First-principles data

r²SCAN predicts that vanadium aluminum telluride (V4AlTe8) in F-43m has a magnetic moment of 7.01 μB/formula unit.